crystal & symmetry & case & functional & remark & density of states within about 0.2 eV of the Fermi level [states/eV per atom] \\
\hline
Pt3S4 & C2/m & - & HSE & - & 0.312 \\
scandium zirconium phosphide (ScZrP$_2$) & P4/mmm & (110) surface, 10.5 Å thick layer & HSE12s & - & 0.224 \\
Mg$_4$Ag$_3$Sn intermetallic & R$\bar{3}$m & (11$\bar{2}$0) surface, 9.5 Å thick layer & LDA & doubtful & 0.359 \\
Ti$_2$CAs(11$\bar{2}$0) surface & R$\bar{3}$m & 6.3 Å thick layer & BEEF-vdW & - & 0.519 \\